Calculated properties

With r2SCAN+U+rVV10, we obtain for K2NaCrBr6 (P21/c) a Curie temperature of 3.9 K, a MFA critical temperature Tc of 5.1 K, a TCW of 5.1 K, a spin wave (SW) bandwidth WSW of 1.3 meV, a spin wave stiffness D of 7.7 meV Å² and an exchange constant A of 0.03 pJ/m.
Calculations on AgCuGa2Se4 (I-4) (at 6 GPa) with LDA yield a wavenumber of the lowest-lying optical phonon at the Brillouin zone centre (negative if imaginary) of 29.28 cm-1.
With PBEsol, we obtain for Cd5HgZn2Te8 (P3m1) an electron effective mass of 0.04 m_0.
Calculations on HfAu₃S₄ (P4̄3m) with PET-OMat-S (machine-learned potential) yield a V/N of 27.1 Å3/atom.